First-principles data

With rev-vdW-DF2, we obtain for BiThTe in P4/nmm, tetragonal a total magnetic moment of 0.00 μB per formula unit.

Calculations on Cs2Ni3In5 in R-3m, rhombohedral with r2SCAN+rVV10 yield a total magnetic moment per formula unit of 0.00 μB.

Calculations on BaVTeO6 in P-31c, trigonal with DFT-r2SCAN yield a net moment per formula unit of 0.00 μB.

Calculations on PtZrIrS5 in P-1, triclinic with r2SCAN+rVV10 yield a total magnetic moment per formula unit of 0.00 μB.

Calculations on Hf4GaGe in I422, tetragonal with DFT-r2SCAN yield a total spin moment of 0.00 μB/formula unit.

With r2SCAN+SOC, we obtain for PuAl2 in P6/mmm, hexagonal (remark: not the ground state) a magnetic moment per formula unit of 4.98 μB.

Calculations on HfIrCoIn in Imm2, orthorhombic with r2SCAN+rVV10 (remark: another spin order may be lower) yield a net magnetic moment of 1.05 μB/formula unit.

Calculations on Ba6PtAg in C2, monoclinic with DFT-r2SCAN (remark: the magnetic order is undecided) yield a total magnetic moment of 0.67 μB per formula unit.

Calculations on Cu3In2CrO6 in P63/mcm, hexagonal with r2SCAN+U yield a magnetic moment of 0.00 μB per formula unit.

With DFT-PBEsol, we obtain for Y7In3N2 in Cmmm, orthorhombic a total magnetic moment of 0.00 μB/formula unit.

With DFT-PBE, we obtain for V5Pd9P7 in Amm2 (remark: another spin order may be lower) a magnetic moment of 4.37 μB/formula unit.

With r2SCAN+D3(BJ), we obtain for Mn2CoO6 in P-31m, trigonal a magnetic moment per formula unit of 7.00 μB.

Calculations on RbPtTe in P213 with DFT-r2SCAN yield a net moment per formula unit of 0.00 μB.

Calculations on Tl3(CO3)F in P63/m, hexagonal with DFT-r2SCAN yield a magnetic moment per formula unit of 0.00 μB.

With r2SCAN+rVV10, we obtain for CdAs2 in I4122 a net moment of 0.00 μB/formula unit.

Calculations on Fe3Ni5 in Pmm2, orthorhombic with DFT-PBEsol (remark: another spin order may be lower) yield a net moment per formula unit of 11.14 μB.

With DFT-r2SCAN, we obtain for r-boron nitride a total magnetic moment per formula unit of 0.00 μB.

Calculations on BaPtSn2As in I4mm with DFT-PBE yield a net moment per formula unit of 0.00 μB.

With DFT (LDA), we obtain for TiBiFe2O6 in R3, rhombohedral a magnetic moment per formula unit of 0.18 μB.

With DFT-r2SCAN, we obtain for CaAgSn in Pnma, orthorhombic a total magnetic moment per formula unit of 0.00 μB.

Calculations on Ca14Ti13H2O39 in Pm with r2SCAN+U yield a magnetic moment of 0.00 μB/formula unit.

With r2SCAN+rVV10, we obtain for NaLiBe2N2 in Aea2 a total spin moment of 0.00 μB/formula unit.

With DFT-r2SCAN, we obtain for Y2Pt3Al5 in Ibam, orthorhombic a total magnetic moment of 0.00 μB/formula unit.

Calculations on gamma-FeO(OH) in Cmc21 with DFT-PBE yield a total magnetic moment of 0.00 μB per formula unit.